YFe3Si2 (#191) by r2SCAN => largest atomic moment 2.29 μB, magnetisation 0.00 T, size of the spin polarisation at Fermi level 0.0 %, lead of parallel spins over the best other order -91.6 meV per magnetic atom
LaTiGe (#139) by PBE => largest atomic moment 0.77 μB, magnetisation 0.26 T, size of the spin polarisation at Fermi level 19 %, lead of parallel spins over the best other order 0.0 meV per magnetic atom
2H-NbSe2 (P63/mmc) by r2SCAN+rVV10 (remark: the magnetic order is undecided) => largest atomic moment 0.52 μB, magnetisation 0.15 T, size of the spin polarisation at Fermi level 62 %, lead of parallel spins over the best other order 2 meV per magnetic atom
Mn2Tl15S3 (#166) by r2SCAN+rVV10 => largest atomic moment 4.13 μB, magnetisation 0.00 T, size of the spin polarisation at Fermi level 0.0 %, lead of parallel spins over the best other order -20 meV per magnetic atom